## La2Rh3PdGe4 (space group P-4m2)
DFT (r2SCAN) results
states at the Fermi level per eV per atom of its element (La 5d): 0.74
states at the Fermi level per eV per atom of its element (La 4f): 0.081
states at the Fermi level per eV per atom of its element (Rh 4d): 0.67
states at the Fermi level per eV per atom of its element (Pd 4d): 0.51
states at the Fermi level per eV per atom of its element (Ge 4s): 0.041
states at the Fermi level per eV per atom of its element (Ge 4p): 0.48

## TaWMo4RuIr (space group Pmm2)
SOGGA results
remark: doubtful: it includes the strain energy of another functional's geometry
energy of formation: -0.07 eV/atom

## La6CN2 (space group C2/m)
r2SCAN+rVV10 results
energy of formation: -0.78 eV/atom

## Rb2Pu2F7 (space group Cmmm)
r2SCAN+U results
site moments (Pu): 4.83 μB

## C17H15BrF3NO3 (space group P21)
r2SCAN+rVV10 results
field gradient Vzz (N): -3.07 ×10²¹ V/m²
field gradient's asymmetry (N): 0.08
quadrupole coupling size (N): 1.52 MHz
highest NQR line (N): 1.17 MHz
field gradient Vzz (Br): 74.1 ×10²¹ V/m²
field gradient's asymmetry (Br): 0.12

## CrSnSeF2 (space group P4/mmm)
DFT (r2SCAN) results
colour CIELAB (L*): 75
colour CIELAB (a*): -2
colour CIELAB (b*): 2
colour CIELAB (C*): 3

## amorphous Ga26Ge12Se62
r2SCAN+rVV10 results
remark: a learned potential made the glass; this method failed its lab check; its conductivities tend to be low
Allen-Feldman thermal conductivity (100 K): 0.164 W/(m K)
Allen-Feldman thermal conductivity (150 K): 0.179 W/(m K)
Allen-Feldman thermal conductivity (200 K): 0.186 W/(m K)
Allen-Feldman thermal conductivity (250 K): 0.190 W/(m K)
Allen-Feldman thermal conductivity (400 K): 0.194 W/(m K)
Allen-Feldman thermal conductivity (500 K): 0.195 W/(m K)

## Hf2TiCoV4Ge4 (space group Amm2), at 10 GPa
SG4 results
calculated band gap: 0.00 eV

## HgCd4O5 (space group C2/m), positive charge carriers (holes)
r2SCAN+SOC results
remark: The undoped crystal's own electrons and holes change the coefficient by 10 μV/K or more up to 10²¹ per cm³ at 300 K, up to 10²¹ at 600 K and up to 10²¹ at 900 K, and the second set's often at heavier doping and lower temperature too. Those values hang on the overlap, and on giving electrons and holes the same relaxation time. r2SCAN can close a real gap
highest power factor over relaxation time (300 K): 48 ×10¹⁰ W/(m K² s)
highest power factor over relaxation time (600 K): 61 ×10¹⁰ W/(m K² s)
highest power factor over relaxation time (900 K): 53 ×10¹⁰ W/(m K² s)

## Li2RuVO6 (space group Pc)
DFT (r2SCAN) results
volume: 9.5 Å³/atom

## PtZrSe3Te (space group P3m1), on the lattice of HfZrSe3Te
DFT (LDA) results
density of states within about 0.2 eV of the Fermi level: 0.179 states/eV per atom

## Zr3C2 (space group P-3m1), +1.5% biaxial strain in the (11-20) plane
DFT-PBEsol results
lowest optical phonon at the zone centre (negative if imaginary): 119.4 cm⁻¹

## Ru4Al13 (space group C2/m)
DFT (r2SCAN) results
electrons per atom (filled shells, Ru 4d): 7.7
band centre from the Fermi level (filled shells, Ru 4d): -2.91 eV
electrons per atom (filled shells, Al 3p): 2.0
band centre from the Fermi level (filled shells, Al 3p): -4.15 eV

## CaZrN2 (space group R-3m)
r2SCAN+rVV10 results
net moment: 0.00 μB/atom

## corundum (aluminum(III) oxide), nitrogen substituting for oxygen complexed with nitrogen substituting for oxygen
hybrid DFT (HSE06) results
net spin moment (charge +2): 2 μB
net spin moment (charge +1): 1 μB
net spin moment (charge 0): 0 μB
net spin moment (charge -1): 1 μB
net spin moment (charge -2): 0 μB

## Tl2PbNiO6 (space group C2)
r2SCAN+U results
net moment: 0.00 μB/atom